First-principles data

DFT (r2SCAN) gives La4GeN2 (Cmcm) an energy above the ground-state hull of 66 meV/atom, a cohesion energy of 5.32 eV per atom, a DOS(EF) of 0.53 per eV per atom, a γ_band of 8.75 mJ/(mol K²) and a calculated density of 6.71 g/cm3.
DFT (r2SCAN) predicts that Yb2Cu4As3 (P-62m) has an energy above the ground-state hull of 11 meV/atom, a cohesion energy of 3.83 eV per atom, a DOS(EF) of 0.45 per eV per atom, a γ_band of 9.45 mJ/(mol K²), a calculated density of 9.04 g/cm3 and an E_form (SOC) of -0.700 eV per atom.
r2SCAN+rVV10 gives AgGeTe2 (Pmn21) an energy above the ground-state hull of 90 meV/atom, a cohesion energy of 3.04 eV per atom, a DOS(EF) of 0.47 per eV per atom, a γ_band of 4.40 mJ/(mol K²), a calculated density of 6.20 g/cm3 and an E_form (SOC) of 0.024 eV per atom.
DFT (r2SCAN) gives TaNb2VN (P4/mmm) an energy above the ground-state hull of 73 meV/atom, a cohesion energy of 6.66 eV per atom, a DOS(EF) of 0.41 per eV per atom, a γ_band of 4.85 mJ/(mol K²), a calculated density of 9.78 g/cm3 and an E_form (SOC) of -0.610 eV per atom.
DFT (r2SCAN) gives Nb3Ni3Rh2 (Pmmm) an energy above the ground-state hull of 75 meV/atom, a cohesion energy of 5.81 eV per atom, a DOS(EF) of 0.81 per eV per atom, a γ_band of 15.20 mJ/(mol K²) and a calculated density of 9.83 g/cm3.
r2SCAN+U predicts that Mg6CrVO8 (P4/mmm) has an energy above the ground-state hull of 79 meV/atom, a DOS(EF) of 0.07 per eV per atom, a γ_band of 2.6 mJ/(mol K²) and a calculated density of 4.09 g/cm3.
r2SCAN+U+rVV10 gives KNiBr4 (P-1) an energy above the ground-state hull of 123 meV/atom, a DOS(EF) of 0.26 per eV per atom, a γ_band of 3.72 mJ/(mol K²) and a calculated density of 4.15 g/cm3.
DFT (r2SCAN) predicts that Y5Zn3 (P4/mmm) has an energy above the ground-state hull of 20 meV/atom, a cohesion energy of 3.41 eV per atom, a DOS(EF) of 0.78 per eV per atom, a γ_band of 14.72 mJ/(mol K²) and a calculated density of 5.23 g/cm3.
DFT (r2SCAN) predicts that YbCo2Ge2 (I4/mmm) has an energy above the ground-state hull of 0.0 meV/atom, a cohesion energy of 4.32 eV per atom, a DOS(EF) of 0.62 per eV per atom, a γ_band of 7.35 mJ/(mol K²), a calculated density of 9.32 g/cm3 and an E_form (SOC) of -0.484 eV per atom.
DFT (r2SCAN) predicts that La2NpZrN4 (P2/m) has an energy above the ground-state hull of 4 meV/atom, a cohesion energy of 6.30 eV per atom, a DOS(EF) of 0.40 per eV per atom, a γ_band of 7.52 mJ/(mol K²), a calculated density of 8.85 g/cm3 and an E_form (SOC) of -1.669 eV per atom.
DFT (r2SCAN) predicts that ZnGaAl (C2/m) has an energy above the ground-state hull of 60 meV/atom, a cohesion energy of 2.57 eV per atom, a DOS(EF) of 0.33 per eV per atom, a γ_band of 2.31 mJ/(mol K²) and a calculated density of 5.51 g/cm3.
DFT (r2SCAN) gives ordered Ba2.5Sr0.5Zn2 (P4/mmm) an energy above the ground-state hull of 36 meV/atom, a cohesion energy of 1.92 eV per atom, a DOS(EF) of 0.79 per eV per atom, a γ_band of 9.30 mJ/(mol K²) and a calculated density of 4.41 g/cm3.
DFT (r2SCAN) predicts that Mg8IrIn2 (Immm) has an energy above the ground-state hull of 12 meV/atom, a cohesion energy of 2.52 eV per atom, a DOS(EF) of 0.30 per eV per atom, a γ_band of 7.8 mJ/(mol K²), a calculated density of 4.43 g/cm3 and an E_form (SOC) of -0.194 eV per atom.
DFT (r2SCAN) gives KPt5 (P6/mmm) an energy above the ground-state hull of 32 meV/atom, a cohesion energy of 5.00 eV per atom, a DOS(EF) of 0.79 per eV per atom, a γ_band of 11.22 mJ/(mol K²), a calculated density of 15.09 g/cm3 and an E_form (SOC) of -0.105 eV per atom.
DFT (r2SCAN) predicts that V8Al (I4/mmm) has an energy above the ground-state hull of 43 meV/atom, a cohesion energy of 4.63 eV per atom, a DOS(EF) of 0.97 per eV per atom, a γ_band of 20.61 mJ/(mol K²) and a calculated density of 5.84 g/cm3.
DFT (r2SCAN) gives FeIrTe4 (P2_1/c) an energy above the ground-state hull of 60 meV/atom, a cohesion energy of 3.66 eV per atom, a DOS(EF) of 0.14 per eV per atom, a γ_band of 2.04 mJ/(mol K²), a calculated density of 9.03 g/cm3 and an E_form (SOC) of -0.170 eV per atom.
DFT (r2SCAN) gives Nb3ZnC (Cmcm) an energy above the ground-state hull of 31 meV/atom, a cohesion energy of 6.08 eV per atom, a DOS(EF) of 0.59 per eV per atom, a γ_band of 6.90 mJ/(mol K²) and a calculated density of 7.98 g/cm3.
DFT (r2SCAN) predicts that TiNbSn (Cmcm) has an energy above the ground-state hull of 11 meV/atom, a cohesion energy of 5.11 eV per atom, a DOS(EF) of 0.50 per eV per atom, a γ_band of 3.54 mJ/(mol K²), a calculated density of 7.69 g/cm3 and an E_form (SOC) of -0.318 eV per atom.
DFT (r2SCAN) predicts that Hf3Ni2AuZn3 (P-62m) has an energy above the ground-state hull of 0.0 meV/atom, a cohesion energy of 4.48 eV per atom, a DOS(EF) of 0.56 per eV per atom, a γ_band of 11.88 mJ/(mol K²), a calculated density of 12.09 g/cm3 and an E_form (SOC) of -0.467 eV per atom.
DFT (r2SCAN) gives Zr5Ga4 (P6_3/mcm) an energy above the ground-state hull of 49 meV/atom, a cohesion energy of 5.04 eV per atom, a DOS(EF) of 0.85 per eV per atom, a γ_band of 18.09 mJ/(mol K²) and a calculated density of 6.97 g/cm3.
DFT (r2SCAN) predicts that Sc4CuAuC2 (P-6m2) has an energy above the ground-state hull of 112 meV/atom, a cohesion energy of 5.35 eV per atom, a DOS(EF) of 0.53 per eV per atom, a γ_band of 10.08 mJ/(mol K²), a calculated density of 5.92 g/cm3 and an E_form (SOC) of -0.522 eV per atom.
DFT (r2SCAN) predicts that Ca2MnPt4Si3 (P-4m2) has an energy above the ground-state hull of 1 meV/atom, a cohesion energy of 5.39 eV per atom, a DOS(EF) of 0.40 per eV per atom, a γ_band of 9.4 mJ/(mol K²), a calculated density of 9.37 g/cm3 and an E_form (SOC) of -0.964 eV per atom.
DFT (r2SCAN) predicts that CaLaCuSn (F-43m) has an energy above the ground-state hull of 132 meV/atom, a cohesion energy of 3.77 eV per atom, a DOS(EF) of 0.30 per eV per atom, a γ_band of 2.84 mJ/(mol K²), a calculated density of 5.56 g/cm3 and an E_form (SOC) of -0.484 eV per atom.
r2SCAN+rVV10 gives PtAuTe4 (C2/m) an energy above the ground-state hull of 9 meV/atom, a cohesion energy of 3.57 eV per atom, a DOS(EF) of 0.36 per eV per atom, a γ_band of 5.10 mJ/(mol K²), a calculated density of 9.79 g/cm3 and an E_form (SOC) of -0.225 eV per atom.